{"formula": "Zr3Al5", "sg": "Cmcm, orthorhombic", "xc": "r²SCAN", "hull distance [meV atom⁻¹]": 31, "cohesion energy [eV/atom]": 4.94, "DOS at EF [per eV per atom]": 0.33, "bare electronic specific heat coefficient γ [mJ/(mol K²)]": 6.24, "ρ [g/cc]": 4.63}
{"formula": "AgCuSe2", "sg": "Immm, orthorhombic", "xc": "r2SCAN+rVV10", "hull distance [meV atom⁻¹]": 98, "cohesion energy [eV/atom]": 3.23, "DOS at EF [per eV per atom]": 0.30, "bare electronic specific heat coefficient γ [mJ/(mol K²)]": 2.84, "ρ [g/cc]": 6.64}
{"formula": "MgMnSi2O6", "sg": "C2/c", "xc": "harmonic phonons (r2SCAN+U, with PBEsol+U's Born charges)", "ω_upper/ω_lower of the lowest-lying phonon gap (r2SCAN+U, 1 if none)": 1.03, "phonon zero-point energy EZP from r2SCAN with a Hubbard U correction [meV atom⁻¹]": 87.7, "phonon entropy at 298 K calculated with r²SCAN+U [J/(mol K)]": 155, "vibrational heat capacity Cv at 298 K from r2SCAN+U harmonic phonons [J/(mol K)]": 166}
{"formula": "Ta3TiC4", "sg": "Pmmm, orthorhombic", "xc": "PBEsol+DMFT", "Sommerfeld coefficient γ [mJ/(mol K²)]": 6.824}
{"formula": "ZnC2S2O6F6", "sg": "R-3, rhombohedral", "xc": "r2SCAN+rVV10", "molar heat capacity at constant volume at 50 K [J/(mol K)]": 71, "molar heat capacity at constant volume at 100 K [J/(mol K)]": 133, "molar heat capacity at constant volume at 200 K [J/(mol K)]": 216, "molar heat capacity at constant volume at 298 K [J/(mol K)]": 269, "molar heat capacity at constant volume at 600 K [J/(mol K)]": 357, "molar heat capacity at constant volume at 1000 K [J/(mol K)]": 394}
{"formula": "CrTa2Se2S4", "sg": "R3m, rhombohedral", "xc": "r2SCAN+rVV10", "hull distance [meV atom⁻¹]": 70, "cohesion energy [eV/atom]": 5.22, "DOS at EF [per eV per atom]": 0.39, "bare electronic specific heat coefficient γ [mJ/(mol K²)]": 8.37, "ρ [g/cc]": 6.49, "formation enthalpy with spin-orbit coupling [eV/atom]": -0.983}
{"formula": "Fe6GaGe", "sg": "P4/mmm, tetragonal", "xc": "r²SCAN", "hull distance [meV atom⁻¹]": 0.0, "cohesion energy [eV/atom]": 4.44, "DOS at EF [per eV per atom]": 0.45, "bare electronic specific heat coefficient γ [mJ/(mol K²)]": 8.48, "ρ [g/cc]": 8.18}
{"formula": "HfMoB4", "sg": "P6/mmm, hexagonal", "xc": "PBEsol", "third-law entropy at 298.15 K [J/(mol K)]": 89.76}
{"formula": "Hf3Cu5", "sg": "P4/mmm, tetragonal", "xc": "r²SCAN", "hull distance [meV atom⁻¹]": 60, "cohesion energy [eV/atom]": 4.95, "DOS at EF [per eV per atom]": 0.37, "bare electronic specific heat coefficient γ [mJ/(mol K²)]": 7.04, "ρ [g/cc]": 11.57, "formation enthalpy with spin-orbit coupling [eV/atom]": -0.128}
{"formula": "PdIrTe4", "sg": "P2/m, monoclinic", "xc": "r2SCAN+rVV10", "hull distance [meV atom⁻¹]": 1, "cohesion energy [eV/atom]": 4.02, "DOS at EF [per eV per atom]": 0.33, "bare electronic specific heat coefficient γ [mJ/(mol K²)]": 4.62, "ρ [g/cc]": 9.12, "formation enthalpy with spin-orbit coupling [eV/atom]": -0.339}
{"formula": "VHf3S4Te4", "sg": "P3m1", "case": "+3.6% shear strain between [11-20] and [0001]", "xc": "PBEsol+DMFT", "Sommerfeld coefficient γ [mJ/(mol K²)]": 20.81}
{"formula": "TiN", "experiment": "standard entropy = 30.3 J/(mol K) (from free-energy function at 298.15 K)", "xc": "r2SCAN, harmonic", "upper-to-lower edge frequency ratio of the lowest phonon band gap (r2SCAN, 1 if no gap)": 1.68, "zero-point energy EZP from r2SCAN phonons [meV atom⁻¹]": 73.2, "lattice vibrational entropy (r2SCAN, T = 298 K) [J/(mol K)]": 30.4}
{"formula": "VIr2", "sg": "I4_1/amd, tetragonal", "case": "(001) surface plane, d_slab = 17.3 Å", "xc": "PBEsol+DMFT", "Sommerfeld coefficient γ [mJ/(mol K²)]": 12.285}
{"formula": "Cu2SiSe2S", "sg": "Cmc2_1, orthorhombic", "xc": "r2SCAN, quasi-harmonic to first order, at constant pressure, with the electrons' part, if any", "r2SCAN isobaric heat capacity at 300 K [J/(mol K)]": 138.6}
{"formula": "Bi2ZnO4", "sg": "C2/m, monoclinic", "xc": "r2SCAN+rVV10", "molar heat capacity at constant volume at 50 K [J/(mol K)]": 42.0, "molar heat capacity at constant volume at 100 K [J/(mol K)]": 78.4, "molar heat capacity at constant volume at 200 K [J/(mol K)]": 126.0, "molar heat capacity at constant volume at 298 K [J/(mol K)]": 147.7, "molar heat capacity at constant volume at 600 K [J/(mol K)]": 166.6, "molar heat capacity at constant volume at 1000 K [J/(mol K)]": 171.5}
{"formula": "Ca7Ga3N2", "sg": "Cmmm, orthorhombic", "xc": "r²SCAN", "hull distance [meV atom⁻¹]": 19, "cohesion energy [eV/atom]": 3.43, "DOS at EF [per eV per atom]": 0.46, "bare electronic specific heat coefficient γ [mJ/(mol K²)]": 13.1, "ρ [g/cc]": 3.11}
{"formula": "CsHg5Cl11", "sg": "C2/m, monoclinic", "xc": "r2SCAN+rVV10", "vibrational entropy S_vib at T = 50 K [J/(mol K)]": 187, "vibrational entropy S_vib at T = 100 K [J/(mol K)]": 374, "vibrational entropy S_vib at T = 200 K [J/(mol K)]": 619, "vibrational entropy S_vib at T = 298 K [J/(mol K)]": 777, "vibrational entropy S_vib at T = 600 K [J/(mol K)]": 1066, "vibrational entropy S_vib at T = 1000 K [J/(mol K)]": 1280}
{"formula": "Ni6ZnGe", "sg": "P-6m2", "xc": "PBEsol+DMFT", "Sommerfeld coefficient γ [mJ/(mol K²)]": 49.792}
{"formula": "VRhPd", "sg": "Cmcm", "xc": "r²SCAN", "hull distance [meV atom⁻¹]": 34, "cohesion energy [eV/atom]": 5.08, "DOS at EF [per eV per atom]": 0.68, "bare electronic specific heat coefficient γ [mJ/(mol K²)]": 4.83, "ρ [g/cc]": 10.37}
{"formula": "La12Cu5Sn", "sg": "Immm, orthorhombic", "xc": "r²SCAN", "hull distance [meV atom⁻¹]": 33, "cohesion energy [eV/atom]": 4.07, "DOS at EF [per eV per atom]": 0.96, "bare electronic specific heat coefficient γ [mJ/(mol K²)]": 40.9, "ρ [g/cc]": 6.50, "formation enthalpy with spin-orbit coupling [eV/atom]": -0.187}
{"formula": "SrRu2Ge2", "sg": "Fddd, orthorhombic", "case": "(010) surface plane, d_slab = 7.8 Å", "xc": "PBEsol+DMFT", "Sommerfeld coefficient γ [mJ/(mol K²)]": 7.770}
{"formula": "WC-type MoN", "sg": "P-6m2", "xc": "PBEsol+DMFT", "Sommerfeld coefficient γ [mJ/(mol K²)]": 3.032}
{"formula": "NiPtIrO6", "sg": "P-31c", "xc": "r2SCAN+U", "hull distance [meV atom⁻¹]": 91, "DOS at EF [per eV per atom]": 0.13, "bare electronic specific heat coefficient γ [mJ/(mol K²)]": 2.88, "ρ [g/cc]": 9.29, "formation enthalpy with spin-orbit coupling [eV/atom]": -0.842}
{"formula": "CaMgIn2", "sg": "P4/mmm, tetragonal", "xc": "r²SCAN", "hull distance [meV atom⁻¹]": 60, "cohesion energy [eV/atom]": 2.53, "DOS at EF [per eV per atom]": 0.31, "bare electronic specific heat coefficient γ [mJ/(mol K²)]": 2.92, "ρ [g/cc]": 4.85}
{"formula": "Nb2Ni3Pt4", "sg": "C2/m", "xc": "r²SCAN", "hull distance [meV atom⁻¹]": 53, "cohesion energy [eV/atom]": 6.03, "DOS at EF [per eV per atom]": 0.61, "bare electronic specific heat coefficient γ [mJ/(mol K²)]": 12.96, "ρ [g/cc]": 14.95, "formation enthalpy with spin-orbit coupling [eV/atom]": -0.518}
{"formula": "Cu6Au5Sb", "sg": "Immm, orthorhombic", "xc": "r²SCAN", "hull distance [meV atom⁻¹]": 50, "cohesion energy [eV/atom]": 3.59, "DOS at EF [per eV per atom]": 0.29, "bare electronic specific heat coefficient γ [mJ/(mol K²)]": 8.2, "ρ [g/cc]": 13.7, "formation enthalpy with spin-orbit coupling [eV/atom]": -0.008}
{"formula": "Mg5AuGa2", "sg": "Pbam, orthorhombic", "xc": "r²SCAN", "hull distance [meV atom⁻¹]": 48, "cohesion energy [eV/atom]": 2.46, "DOS at EF [per eV per atom]": 0.31, "bare electronic specific heat coefficient γ [mJ/(mol K²)]": 5.92, "ρ [g/cc]": 4.94, "formation enthalpy with spin-orbit coupling [eV/atom]": -0.260}
{"formula": "Y2Hf3Ge4", "sg": "P4_12_12, tetragonal", "xc": "r²SCAN", "hull distance [meV atom⁻¹]": 0.0, "cohesion energy [eV/atom]": 5.66, "DOS at EF [per eV per atom]": 0.58, "bare electronic specific heat coefficient γ [mJ/(mol K²)]": 12.24, "ρ [g/cc]": 9.07, "formation enthalpy with spin-orbit coupling [eV/atom]": -0.903}
{"formula": "InSiO3", "sg": "P-31m, trigonal", "xc": "r²SCAN", "molar heat capacity at constant volume at 50 K [J/(mol K)]": 11.0, "molar heat capacity at constant volume at 100 K [J/(mol K)]": 28.0, "molar heat capacity at constant volume at 200 K [J/(mol K)]": 59.5, "molar heat capacity at constant volume at 298 K [J/(mol K)]": 82.5, "molar heat capacity at constant volume at 600 K [J/(mol K)]": 110.5, "molar heat capacity at constant volume at 1000 K [J/(mol K)]": 119.0}
{"formula": "YAgAuSi2", "sg": "I-4m2, tetragonal", "xc": "r²SCAN", "hull distance [meV atom⁻¹]": 31, "cohesion energy [eV/atom]": 4.47, "DOS at EF [per eV per atom]": 0.20, "bare electronic specific heat coefficient γ [mJ/(mol K²)]": 2.30, "ρ [g/cc]": 8.17, "formation enthalpy with spin-orbit coupling [eV/atom]": -0.537}
{"formula": "CoSn4", "sg": "Ccce, orthorhombic", "xc": "PBEsol+DMFT", "Sommerfeld coefficient γ [mJ/(mol K²)]": 5.630}
{"formula": "La3CoC4", "sg": "C2/m, monoclinic", "xc": "r²SCAN", "hull distance [meV atom⁻¹]": 0.0, "cohesion energy [eV/atom]": 6.19, "DOS at EF [per eV per atom]": 0.19, "bare electronic specific heat coefficient γ [mJ/(mol K²)]": 3.60, "ρ [g/cc]": 6.39}